{"formula": "KMgBi", "sg": "P4/nmm", "xc": "HSE06 with spin-orbit coupling", "E_g,dir − E_g (HSE06+SOC) [eV]": 0.00, "HSE06 band gap reduction due to spin-orbit coupling [eV]": 0.61}
{"formula": "monoclinic NaSbSe2", "sg": "#15", "xc": "HSE06 with spin-orbit coupling", "E_g,dir − E_g (HSE06+SOC) [eV]": 0.01, "HSE06 band gap reduction due to spin-orbit coupling [eV]": 0.04}
{"formula": "SrThAs2", "sg": "R-3m", "xc": "HSE06 with spin-orbit coupling", "E_g,dir − E_g (HSE06+SOC) [eV]": 0.40, "HSE06 band gap reduction due to spin-orbit coupling [eV]": 0.14}
{"formula": "monoclinic Na2LaBiTe4", "sg": "#5", "xc": "HSE06 with spin-orbit coupling", "E_g,dir − E_g (HSE06+SOC) [eV]": 0.09, "HSE06 band gap reduction due to spin-orbit coupling [eV]": 0.68}